Calculated properties

Q: What does r²SCAN+rVV10 give for SrMo6Te8 (R-3)?
A: The R at λ = 450 nm is 44 %, the R at λ = 550 nm is 42 %, the R at λ = 633 nm is 41 % and the R at λ = 650 nm is 40 %.

Task: estimate the r²SCAN result for VCoNi2 (Amm2).
Answer: V/N 10.9 Å^3/atom

Q: What does r²SCAN give for MoMnRuAl (No. 216)?
A: The electron occupation of the 4d subshell per molybdenum atom is 5.3, the band center ε_4d − E_F of occupied Mo states is -3.10 eV, the electron occupation of the 3d subshell per manganese atom is 5.7, the band center ε_3d − E_F of occupied Mn states is -2.71 eV, the electron occupation of the 4d subshell per ruthenium atom is 7.4 and the band center ε_4d − E_F of occupied Ru states is -3.30 eV.

Task: estimate the GGA-PBEsol result for PtAuPb2 (No. 164).
Answer: electronic density of states near the Fermi level (within about 0.2 eV) 0.440 states/eV per atom and avg. Fermi velocity v_F 8.566 10⁵ m/s